Computed values

crystal  space group  theory  result
Cu$_{2}$AlBO$_{4}$  I-4  r2SCAN  volume of the unit cell (16 atoms) 151.0 Å³
LaNbS$_{4}$  I-4m2  PBEsol  volume of the unit cell 329.1 Å³; number of atoms in the cell 12; volume per atom 27.43 Å³
WC-type TaC  -  PBEsol  volume of the unit cell (2 atoms) 22.67 Å³; volume per atom 11.34 Å³
MgCd$_{2}$TeO$_{6}$  P2$_{1}$/c  r2SCAN  volume of the unit cell 229.6 Å³; number of formula units Z 2